Computed values

Task: estimate the r2SCAN+rVV10 on a learned potential's paths result for Br migration by the interstitial mechanism in SnBr2 in Pnma (charge: -1, path: the easiest that leads in all three directions).
Answer: migration barrier in all three directions 0.59 eV